Calculated properties

Calculations on Ta2V3Ge (P63/mmc) with r²SCAN, harmonic yield a first phonon band gap edge ratio from r2SCAN (upper/lower, 1 when there is no gap) of 1, a vibrational zero-point energy at the r²SCAN level of 34.3 meV/atom and a harmonic vibrational entropy at 298 K from r2SCAN of 187.8 J/(mol K).
Calculations on Nb2ReB2 (No. 127) with r²SCAN, harmonic yield a first phonon band gap edge ratio from r2SCAN (upper/lower, 1 when there is no gap) of 1.76, a vibrational zero-point energy at the r²SCAN level of 62.8 meV/atom and a harmonic vibrational entropy at 298 K from r2SCAN of 98.5 J/(mol K).
Calculations on Hf2TiTaAl3 (No. 183) with r²SCAN, harmonic yield a first phonon band gap edge ratio from r2SCAN (upper/lower, 1 when there is no gap) of 1, a vibrational zero-point energy at the r²SCAN level of 39.2 meV/atom and a harmonic vibrational entropy at 298 K from r2SCAN of 200.9 J/(mol K).
Calculations on L12 Ni3Ge (Pm-3m) (element: Ni) with r²SCAN, harmonic yield a first phonon band gap edge ratio from r2SCAN (upper/lower, 1 when there is no gap) of 1, a vibrational zero-point energy at the r²SCAN level of 36.1 meV/atom, a harmonic vibrational entropy at 298 K from r2SCAN of 115.6 J/(mol K), a r2SCAN Ni-projected mean phonon frequency ⟨ω⟩ of 201 cm^-1, a ⟨F⟩_Ni (r²SCAN) of 153 N/m and a square root of the one-axis MSD of nickel atoms at 0 K calculated with the r²SCAN functional of 0.0403 Å.
With r²SCAN, harmonic, we obtain for SrTi(BO3)2 (No. 148) a first phonon band gap edge ratio from r2SCAN (upper/lower, 1 when there is no gap) of 1.17, a vibrational zero-point energy at the r²SCAN level of 96.1 meV/atom and a harmonic vibrational entropy at 298 K from r2SCAN of 161 J/(mol K).
Calculations on Sr2Ge (No. 225) (element: Ge) with r²SCAN, harmonic yield a first phonon band gap edge ratio from r2SCAN (upper/lower, 1 when there is no gap) of 1, a vibrational zero-point energy at the r²SCAN level of 19.1 meV/atom, a harmonic vibrational entropy at 298 K from r2SCAN of 132.6 J/(mol K), a r2SCAN Ge-projected mean phonon frequency ⟨ω⟩ of 115 cm^-1, a ⟨F⟩_Ge (r²SCAN) of 60 N/m and a square root of the one-axis MSD of germanium atoms at 0 K calculated with the r²SCAN functional of 0.0472 Å.
With harmonic phonons (r²SCAN, with PBEsol+U's Born charges), we obtain for Ag2CrF8 (P-1) a first phonon band gap edge ratio from r2SCAN (upper/lower, 1 when there is no gap) of 1.05, a vibrational zero-point energy at the r²SCAN level of 50.2 meV/atom, a harmonic vibrational entropy at 298 K from r2SCAN of 305 J/(mol K) and a r²SCAN-calculated harmonic lattice heat capacity C_v at 298 K of 231 J/(mol K).
With r²SCAN, harmonic, we obtain for LiBe2BO4 (I-42m) a first phonon band gap edge ratio from r2SCAN (upper/lower, 1 when there is no gap) of 1, a vibrational zero-point energy at the r²SCAN level of 117.2 meV/atom and a harmonic vibrational entropy at 298 K from r2SCAN of 57.6 J/(mol K).